Q: What does rigid-ion Morse (force field) give for ordered Sr0.5Ca0.5TiO3 in Imm2, No. 44 (remark: doubtful: the cell and its end members may not have kept one structure)?
A: The energy relative to the composition-weighted average of CaTiO3 and SrTiO3 in their Imma forms is 14.14 meV/atom.